Simulation summary

crystal; space group; functional; remark; spin contribution to the Cu magnetic moment [μB]
BaDy2CuO5; Pnma; BLYP; 4f moments left out; 0.53